Computed values

When AuAg2Cd in No. 225 is calculated with vdW-DF-cx, the cell volume (Z = 4) is 280.2 Å³.
When CdHgTe2 in P3m1 is calculated with DFT (PBEsol), the cell volume is 137.8 Å³ and the number of atoms in the cell is 4.
We ran DFT (PBEsol) on CuZnO2 in No. 51 and found that its cell volume is 101.9 Å³ and its number of formula units Z is 2.
When K2LiVO4 in C2/m is calculated with DFT (PBE), the cell volume is 508.2 Å³ and the number of atoms in the cell is 32.
We ran DFT (PBEsol) on PbGeO4 in No. 31 and found that its cell volume (12 atoms) is 140.5 Å³.
We ran DFT-LDA on HfTaIr2 in Pm and found that its cell volume (Z = 1) is 65.00 Å³ and its volume per atom is 16.25 Å³.
We ran MACE-MPA-0 (machine-learned potential) on YZr2Ni2 in I4/mmm (remark: doubtful: it relaxed to a cell whose proportions differ from the given one's by over 8%) and found that its cell volume (10 atoms) is 203.1 Å³.
We ran vdW-DF-C09 on iridium(III) fluoride in No. 167 and found that its cell volume (hexagonal axes, 24 atoms) is 282.0 Å³ and its volume per atom is 11.75 Å³.
We ran PET-OMAD-S (machine-learned potential) on WC-type molybdenum mononitride in No. 187 and found that its cell volume is 19.79 Å³, its number of formula units Z is 1 and its volume per atom is 9.894 Å³.
We ran DFT (PBEsol) on Y3Pd2 in No. 148 and found that its cell volume (hexagonal axes) is 1063 Å³, its number of atoms in the cell is 45 and its volume per atom is 23.63 Å³.
When sodium metaniobate in No. 26 is calculated with r2SCAN meta-GGA, the cell volume (20 atoms) is 237.8 Å³.
When YSCl in No. 59 is calculated with r²SCAN+D3(BJ), the cell volume is 158.8 Å³ and the number of atoms in the cell is 6.